Calculations on the (0001) face of Mg2RhCu3 [R-3m] with RPBE (remark: on the Mg side of (0001), next to Rh) yield a barrier to splitting gaseous CH4 in RPBE of 0.95 eV and a transition-state energy for splitting CH4 in RPBE of 0.95 eV.